At the DFT-HSE06 level, K2PbS2 (P21/c) shows a computed least direct gap of 2.04 eV, a computed band gap with spin-orbit coupling of 1.90 eV and a computed least direct gap with spin-orbit coupling of 1.90 eV.
According to DFT-HSE06, Bi2Cl7Fr (Cmmm) has a computed least direct gap of 2.88 eV, a computed band gap with spin-orbit coupling of 1.96 eV and a computed least direct gap with spin-orbit coupling of 2.05 eV.
According to DFT-HSE06, Cl3LiSTi (P-3) has a computed least direct gap of 1.32 eV.
At the DFT-HSE06 level, C18H15Cl3PSb (P-1) shows a computed least direct gap of 3.76 eV, a computed band gap with spin-orbit coupling of 3.66 eV and a computed least direct gap with spin-orbit coupling of 3.72 eV.